formula & space group & functional & result \\
\hline
Mg2HfRh3 & P-3m1 & r2SCAN & Hf 5d electron count per atom (filled states) 2.9; band center ε_5d − E$_F$ of occupied Hf states -2.99 eV; Rh 4d electron count per atom (filled states) 8.6; band center ε_4d − E$_F$ of occupied Rh states -2.42 eV \\
barium gallium selenide Ba$_5$Ga$_4$Se$_{10}$ & Fmm2, #42 & r2SCAN+rVV10 & Ba 5p electron count per atom (filled states) 6.0; centre of gravity of the occupied Ba 5p states with respect to the top of the valence band -12.61 eV; Ga 4s electron count per atom (filled states) 1.1; centre of gravity of the occupied Ga 4s states with respect to the top of the valence band -6.83 eV; Ga 4p electron count per atom (filled states) 1.8; Se 4p electron count per atom (filled states) 5.0 \\
Ba$_2$IrPtSn$_4$ intermetallic & Amm2, #38 & r2SCAN & Sn 5s electron count per atom (filled states) 1.6; band center ε_5s − E$_F$ of occupied Sn states -7.34 eV; Sn 5p electron count per atom (filled states) 2.9; band center ε_5p − E$_F$ of occupied Sn states -2.92 eV \\
AcFeHfO5 & C2/c & r2SCAN+U & Hf 5d electron count per atom (filled states) 1.7; centre of gravity of the occupied Hf 5d states with respect to the top of the valence band -2.91 eV; O 2p electron count per atom (filled states) 4.9; centre of gravity of the occupied O 2p states with respect to the top of the valence band -2.00 eV \\
Tl3PaI2Cl6 & C2/m & r2SCAN+rVV10 & Tl 6s electron count per atom (filled states) 2.0; centre of gravity of the occupied Tl 6s states with respect to the top of the valence band -4.20 eV; Tl 6p electron count per atom (filled states) 0.8; Pa 6d electron count per atom (filled states) 2.5; Pa 5f electron count per atom (filled states) 1.6; centre of gravity of the occupied Pa 5f states with respect to the top of the valence band -3.12 eV \\
C$_{14}$H$_4$O$_6$ & P2$_1$/c, #14 & r2SCAN+rVV10 & C 2p electron count per atom (filled states) 2.5; centre of gravity of the occupied C 2p states with respect to the top of the valence band -5.12 eV; H 1s electron count per atom (filled states) 0.7; centre of gravity of the occupied H 1s states with respect to the top of the valence band -5.29 eV; O 2p electron count per atom (filled states) 4.5; centre of gravity of the occupied O 2p states with respect to the top of the valence band -3.56 eV \\
La$_2$AlSn intermetallic & P2$_1$/m, #11 & r2SCAN & La 5d electron count per atom (filled states) 2.1; band center ε_5d − E$_F$ of occupied La states -1.45 eV; La 4f electron count per atom (filled states) 0.1; band center ε_4f − E$_F$ of occupied La states -1.19 eV; Al 3p electron count per atom (filled states) 2.2; band center ε_3p − E$_F$ of occupied Al states -1.58 eV \\
(H3O)NO3·2H2O & P212121 & r2SCAN+rVV10 & N 2p electron count per atom (filled states) 1.8; centre of gravity of the occupied N 2p states with respect to the top of the valence band -7.46 eV; H 1s electron count per atom (filled states) 0.4; centre of gravity of the occupied H 1s states with respect to the top of the valence band -7.22 eV; O 2p electron count per atom (filled states) 4.7; centre of gravity of the occupied O 2p states with respect to the top of the valence band -3.59 eV \\